La3PoI7 in P3m1, #156 by r²SCAN+rVV10 => unit cell volume (Z = 1) 509.7 Å³
BaCa2SrNb2O9 in P-3m1, #164 by r2SCAN meta-GGA => unit-cell volume 235.7 Å³, number of formula units Z 1, volume per atom 15.71 Å³